First-principles data

Within DFT-r2SCAN, BaRh2In2 (C2/m) is found to have a formation enthalpy of -0.5 eV per atom. Within DFT-r2SCAN, SiPtGe (Pnma) (on the lattice of SiCoGe) is found to have a ⟨d_NN⟩ of 2.318 Å and an average Pt-site bond length (9 nearest neighbors) of 2.552 Å. AgAuCaMg (Cm, #8) was studied in r2SCAN+D3(BJ), where its average volume per atom equals 21 Å^3/atom. Cl substituting for Ge in antifluorite dimagnesium germanide (1 of 16 replaced) was studied in r2SCAN+D3(BJ), where its energy of substitution equals 0.8 eV. PtTa8 (I4/mmm, #139) was studied in SCAN+rVV10, where its density of states within about 0.2 eV of the Fermi energy equals 0.741 states/eV per atom. BiTeY2 (R-3m, #166) was studied in DFT-r2SCAN, where its formation enthalpy equals -1.3 eV per atom. hexagonal ZnS(0001)B [4H polytype]/GaP(111)A, coincidence cell 2 was studied in r2SCAN+rVV10 with HSE06 band edges, where its E_v(ZnS) - E_v(GaP) equals -0.694 eV and its E_c(ZnS) - E_c(GaP) equals 0.535 eV. Experimentally, the interface of ZnS with GaP has a valence band offset of 0.83 eV (GaP's edge is the higher). Within r2SCAN+rVV10, SbSe3Te (P21/m, #11) is found to have a daylight transmission at 10 nm thickness of 29 %, a spectral extent of optical hyperbolicity of 0.71 eV and an average imaginary part of the interband relative permittivity (800–2500 nm) of 1.4. Within DFT-r2SCAN, Ir2MgO6 (P42/mnm, #136) is found to have a centroid of the phonon DOS of 418 cm^-1, a first-moment Debye temperature of 801 K, a largest phonon band gap of 76 cm^-1, a phonon zero-point energy E_ZP of 77.7 meV/atom and a heat capacity per unit mass at constant volume and 298 K of 0.314 kJ/(kg K). Within DFT-r2SCAN, F4MgSn (P-1, #2) is found to have an elastic stiffness constant C45 of -0.8 GPa, an elastic stiffness constant C46 of -1.6 GPa and an elastic stiffness constant C56 of -7.8 GPa. Tl2VTe3O12 (R-3m) was studied in DFT-r2SCAN, where its E above hull equals 2 meV/atom, its cohesion energy equals 4.08 eV per atom, its ρ equals 6.73 g/cm^3 and its ΔE_f with SOC equals -1.286 eV per atom. Within derived from HSE06, and from the study of a defect (r2SCAN, against HSE06's band edges, with one trapped carrier's self-interaction removed), Nb on Mo's site in orthorhombic Y2Mo3O12 (Pbcn) is found to have a depth of the dopant acceptor level from the nearest band edge of 2.06 eV. La2MnO6Sn (R-3, #148) was studied in r2SCAN+U, where its largest spin magnetic moment in an atom-centered sphere equals 4.21 μ_B. Ba2SbSn3 (Fmmm, #69) was studied in DFT-r2SCAN, where its Sb 5s orbital occupancy per atom equals 1.8, its Sb 5s-band center vs. E_F (occupied states) equals -9.26 eV, its Sb 5p orbital occupancy per atom equals 3.8 and its Sb 5p-band center vs. E_F (occupied states) equals -2.68 eV. LaYZr2 (P4mm, #99) was studied in DFT-r2SCAN, where its formation enthalpy equals 0.1 eV per atom. Within DFT-r2SCAN, AlEr (Pbcm, #57) is found to have an average Bader volume of Er of 18.9 Å³ and an average Bader volume of Al of 26.3 Å³. KNa2P(100) surface (Pmmn, #59) (19.6 Å thick film) was studied in DFT-HSE06, where its calculated bandgap equals 0.7 eV. Al3O7SrYb (Cmm2, #35) was studied in DFT-r2SCAN, where its Yb 5d orbital occupancy per atom equals 1.1, its occupied Yb 5d band center relative to the valence band maximum equals -2.43 eV, its Yb 4f orbital occupancy per atom equals 13.1, its occupied Yb 4f band center relative to the valence band maximum equals -1.19 eV, its Al 3p orbital occupancy per atom equals 0.7 and its occupied Al 3p band center relative to the valence band maximum equals -3.02 eV. chromium silicon tritelluride (R-3, #148) was studied in rVV10, where its wavenumber of the lowest-lying optical phonon at the Brillouin zone centre (negative if imaginary) equals 76.64 cm^-1. ZrTi2AgN (P4/mmm) was studied in DFT-r2SCAN, where its average net Bader charge per Zr atom equals 1.53 e, its average net Bader charge per Ti atom equals 1.23 e, its average net Bader charge per Ag atom equals -1.90 e and its average net Bader charge per N atom equals -2.08 e. melt-quenched amorphous SiO2-ZnO-B2O3 (42.3 mol% ZnO and 14.3 mol% B2O3, balance SiO2) was studied in r2SCAN with HSE06's shift (remark: a learned potential made the glass), where its calculated optical band gap (Tauc) equals 4.634 eV and its refractive index n at λ = 633 nm equals 1.621. Within DFT-r2SCAN, Al2Cu4MnSc (P4/mmm, #123) is found to have an Al 3p orbital occupancy per atom of 2.9 and an Al 3p-band center vs. E_F (occupied states) of -3.26 eV. Within r2SCAN with HSE06 band edges, a Cd-on-vanadium antisite in brannerite cadmium metavanadate is found to have a spectral width of the emission at T = 300 K (h⁺ capture, initial q = -3) of 0.45 eV. Within DFT-PBEsol, Co6Ge2MgSi4 (P6/mmm, #191) is found to have an average volume per atom of 12 Å^3/atom.